Computed values

compound; space group; system; theory; remark; result
monoclinic In₂AgTe₃I; Cm; -; AM05; doubtful: it includes the strain energy of another functional's geometry; formation enthalpy -0.32 eV per atom
orthorhombic AlYSr₂S₅ (100); Cmc2₁; outermost layer AlYSr2S5, subsurface AlYSr2S5, from the bulk band edges; r²SCAN; -; VBM depth below vacuum 5.42 eV
tetragonal Ru₂MnMg; P4/mmm; -; r²SCAN; -; "ħω_p (intraband, unscreened) 5.16 eV; lowest principal unscreened plasma frequency 3.10 eV; energy of the lowest plasmon mode 14.82 eV; −ε′/ε″ (633 nm) 0.06; opaque-surface solar absorptance α_sol 35 %; visible light transmission (VLT) through a 10 nm film 15 %"
monoclinic Ga₂Au₂Ni; P2₁/m; -; r²SCAN; -; elastic constant C46 -1.8 GPa
cubic ZnAuCuNi; F4̄3m; -; r²SCAN; -; "abs. cross section per particle volume (small sphere in water, 400–700 nm) 21 μm²/μm³; abs. cross section per particle volume (small sphere in water, 700–1350 nm) 5.9 μm²/μm³"
tetragonal Al₅IrCr; P4/mmm; -; r²SCAN; -; "Cr magnetic moment 3.26 Bohr magnetons; Ir magnetic moment 0.06 Bohr magnetons"
tetragonal Cu₂TiP; I4₁/amd; -; r²SCAN; -; magnetic moment 0.00 μB/atom
CaNb(PO4)2; C2/m; (001) surface, ending in half a plane of Ca over O; r²SCAN; -; site-projected magnetic moment of the outermost Nb atoms 0.45 Bohr magnetons